Within r2SCAN+rVV10, triclinic C22H18CuLu2N2O18 (P-1) is found to have a m_e* at 2° from b of 20 m_e. monoclinic FeBiSrO4 (P2_1/m) was studied in r2SCAN+U, where its electron effective mass along a equals 0.97 m_e, its effective electron mass in the b direction equals 1.3 m_e and its effective electron mass along c* equals 22 m_e.